Computed values

AlFeHf (space group Cmcm, No. 63); r²SCAN; mean formation energy of a set of vacancies: 2.69 eV